crystalline TiZr on an a-HfO2 substrate, with 2 O/nm² at the interface was studied in r²SCAN with HSE06 band edges (remark: a learned potential made the glass; doubtful), where its hole Schottky barrier equals 4.463 eV.
Within r²SCAN with hybrid band edges, amorphous Sc0.6Si0.4O1.7 on 4H-SiC (remark: a learned potential made the glass) is found to have a valence band offset (barrier for holes from 4H-SiC into Sc0.6Si0.4O1.7) of 2.50 eV.